DFT results

Crystal & Symmetry & Method & Result \\
\hline
In3PAsSb & Cm & SevenNet-0 (machine-learned potential) & cell volume V (Z = 2) 367.1 Å³ \\
cubic MgNbCo$_{2}$ & Fm$\bar{3}$m, no. 225 & MS1 & volume of the unit cell 219.0 Å³; number of formula units Z 4 \\